{"compound": "monoclinic Cu2WO4", "space_group": "No. 5", "method": "r²SCAN", "bulk modulus [GPa]": 66}